Q: What does r2SCAN+rVV10 give for tetragonal Nb$_{3}$Pb$_{4}$BiTe$_{2}$ (P4/mmm)?
A: The magnetic moment per formula unit is 0.00 μB.

Task: estimate the DFT-r2SCAN result for orthorhombic CuBO$_{2}$ (Fddd).
Answer: total spin moment 0.00 μB per formula unit

Q: What does DFT-r2SCAN give for tetragonal Co$_{6}$Rh$_{4}$Pd$_{9}$Sn (P4/mmm) (remark: the magnetic order is undecided)?
A: The total magnetic moment is 0.00 μB/formula unit.

Task: estimate the DFT-r2SCAN result for Ba2LaRuO6 (P1, No. 1).
Answer: net moment per formula unit 0.00 μB

Q: What does DFT-r2SCAN give for cubic Mn$_{2}$NbSn (Fm$\bar{3}$m)?
A: The net magnetisation per formula unit is 5.49 μ_B.

Q: What does DFT-HSE06 give for RuCo4Ni (Amm2) (remark: another spin order may be lower)?
A: The magnetic moment is 9.55 μB/formula unit.

Task: estimate the HSEsol result for orthorhombic RbCuMnTeS (C222$_{1}$) (remark: not the ground state).
Answer: total spin moment 5.0 μB/formula unit

Task: estimate the DFT-PBEsol result for rhombohedral BVGe$_{2}$ (R3m) (remark: not the ground state).
Answer: total magnetic moment 3.14 μB/formula unit

Q: What does r2SCAN+U give for orthorhombic BaGdFe$_{2}$O$_{5}$ (Pmma)?
A: The magnetic moment is 0.00 μB per formula unit.

Q: What does DFT-r2SCAN give for monoclinic MoNi$_{4}$ (C2/m) (remark: another spin order may be lower)?
A: The magnetic moment is 2.51 μB per formula unit.

Task: estimate the r2SCAN+rVV10 result for hexagonal Ta$_{2}$BS (P6$_{3}$/mmc).
Answer: total spin moment 0.00 μB per formula unit

Task: estimate the r2SCAN+rVV10 result for rhombohedral Tl$_{3}$U$_{3}$ZrS$_{8}$ (R$\bar{3}$m).
Answer: total spin moment per formula unit 9.0 μB

Task: estimate the LAK result for cubic CoPt (Pm$\bar{3}$m) (remark: another spin order may be lower).
Answer: net magnetic moment 2.53 μB per formula unit

Q: What does r2SCAN+U give for FrPuF6 (R-3)?
A: The total magnetic moment is 3.00 μB per formula unit.

Task: estimate the r2SCAN+rVV10 result for orthorhombic BeHCl (C222$_{1}$).
Answer: magnetic moment per formula unit 0.00 μB

Q: What does DFT-r2SCAN give for tetragonal Ti$_{11}$Ge$_{4}$Si (I422) (remark: the magnetic order is undecided)?
A: The total spin moment per formula unit is 0.00 μB.